Simulation summary

Crystal; Space group; System; Method; Remark; Result
Hf3Si; I4/mmm, No. 139; (112)-oriented surface, Hf3Si termination above Hf3Si; r2SCAN; -; specific surface energy 1.75 J/m^2
CuBaO2; P3121, No. 152; -; r2SCAN+U; -; calculated minimum direct band gap 0.65 eV
InPd4Ti5; Pmmm, No. 47; -; r2SCAN; -; max. atomic-sphere spin moment ms 0.72 μ_B
Ga3Ta2Ti4C3; C2/c, No. 15; -; r2SCAN; -; "ωp 3.04 eV; Fermi velocity vF (rms) 3.77 ×10⁵ m/s; ρλ 22.1 ×10⁻¹⁶ Ω m²; lowest Drude plasma frequency 2.94 eV; maximum plasma frequency 3.10 eV; resistivity scaling figure of merit ρλ for the best axis 19.7 ×10⁻¹⁶ Ω m²"
MoO2; Fm-3m, No. 225; (110)-oriented surface, thickness t = 8.7 Å; HSE06; doubtful: two programs disagree under PBEsol; specific surface energy 1.73 J/m^2
Fe2Na2OSe2; I4/mmm, No. 139; moments alternating up-down-up-down; GAM; -; calculated band gap 0.00 eV
Ag2Sr4N; I4/mmm, No. 139; -; r2SCAN; -; "unscreened Drude plasma frequency ħω_p 2.73 eV; minimum unscreened plasma energy over polarizations 2.50 eV; lowest plasmon excitation energy 2.35 eV; energy width of the transparent range above the plasmon 0.00 eV; solar absorptivity of the opaque material 53 %; daylight transmittance of a 10 nm film 56 %"
Lu3BC3; Cmcm; -; r2SCAN; -; bulk modulus K 131 GPa
La6As3P2Se; C2/m, No. 12; -; r2SCAN+rVV10; -; "closest La–P contact distance 3.01 Å; closest La–As contact distance 3.02 Å; closest La–Se contact distance 3.10 Å"
Nb3WO8; Pm-3m; +0.8% uniaxial strain along [111]; r2SCAN+SOC; -; "D(E) averaged from about 0.4 eV below to about 0.4 eV above EF 1.081 states/eV per atom; strain-induced change in total energy 0.238 meV per atom; uniaxial stress (tension positive) 1.091 GPa"
LiTe3; Im-3m, No. 229; wavelength: 633, thickness: 10; r2SCAN+rVV10, for the best-conducting or the mean polarisation; -; lowest plasmon energy for the most conductive or the average polarisation 3.79 eV
X2-Y2SiO5; C2/c; (10-1) surface, ending in O over O and Y, from the bulk band edges; HSE06; -; E_vac − E_CBM 1.58 eV